Calculated properties

1. InSb in P63/mmc: DFT (LDA) volume of the conventional unit cell 109.1 Å³, number of formula units Z 2
2. half-Heusler HfPdSn: HSE12s unit cell volume (12 atoms) 248.9 Å³
3. CoF2 in P4_2/mnm: r²SCAN+D4 unit cell volume 68.88 Å³, number of atoms in the cell 6, volume per atom 11.48 Å³
4. HfN3TaTi in P3m1: DFT-PBE unit cell volume (Z = 1) 63.79 Å³